Simulation summary

Q: What does r2SCAN+U give for Fe$_{4}$CoMgO$_{8}$ (space group No. 160) (at 300 K)?
A: The median free path (heat carriers) is 140 nm, the median speed (heat carriers) is 3.9 km/s and the median lifetime (heat carriers) is 31 ps.

Task: estimate the r2SCAN result for the (110) Sn$_{5}$AuAs$_{4}$ surface (space group No. 139).
Answer: surface energy 0.4 J/m2

Task: estimate the HSE06 result for the C-In pair (C$_{O}$–In$_{Hf}$) in monoclinic HfO$_{2}$ (space group No. 14).
Answer: binding energy (positive if they attract) (C_O(+4) + In_Hf(-1) → C_O–In_Hf(+3)) 1.43 eV, binding energy (positive if they attract) (C_O(+1) + In_Hf(-1) → C_O–In_Hf(0)) 0.72 eV and binding energy (positive if they attract) (C_O(-2) + In_Hf(-1) → C_O–In_Hf(-3)) -0.19 eV

Task: estimate the r2SCAN result for Al$_{5}$Zn$_{12}$Y$_{2}$ (space group No. 166).
Answer: interband ε2 (3 eV) 20 and interband ε2 (5 eV) 4.5